| formula | space group | case | functional | remark | result | experiment |
|---|---|---|---|---|---|---|
| Na2Sr6Rh | Fm-3m, No. 225 | - | r2SCAN | - | states at the Fermi level 0.62 per eV per atom | - |
| chalcopyrite CuAlS2 | I-42d, No. 122 | - | PBEsol | - | calculated band gap 1.75 eV | band gap 3.49 eV (chalcopyrite, direct) |
| Lu3Mn3Ga2Si | P-62m | - | r2SCAN | - | formation energy -0.54 eV/atom | - |
| CdGeP2 chalcopyrite | - | - | r2SCAN | without LO-TO splitting | highest zone-center phonon 383 cm-1 | - |
| Cu4ZrSe4 | R3m | - | HSE06 | - | calculated least direct gap 1.02 eV; density 5.60 g/cm³; energy above competing phases 20 meV/atom | - |
| ZrRhAs | F-43m, No. 216 | - | r2SCAN | - | largest shear thickness coupling k2 0.1 %; largest clamped film e31f 0.11 C/m²; largest harvesting figure 0.06 GPa | - |
| SmMgIn | P-62m, No. 189 | hole carriers | r²SCAN+SOC | The undoped crystal's own electrons and holes change the coefficient by 10 μV/K or more up to 10²⁰ per cm³ at 300 K, up to 10²¹ at 600 K and up to 10²¹ at 900 K, and the second set's often at heavier doping and lower temperature too. Those values, of which some even have their sign reversed, hang on the overlap, and on giving electrons and holes the same relaxation time. r2SCAN can close a real gap. In the DFT code and without spin-orbit coupling, HSE06 gives these bands no gap | Seebeck coefficient at 300 K (doping 1e+18 per cm³) -15 μV/K; Seebeck coefficient at 300 K (doping 1e+19 per cm³) -16 μV/K; Seebeck coefficient at 300 K (doping 1e+20 per cm³) -16 μV/K; Seebeck coefficient at 300 K (doping 1e+21 per cm³) 23 μV/K | - |
| LaYAuZn | F-43m, No. 216 | - | r2SCAN | - | formation energy -0.58 eV/atom | - |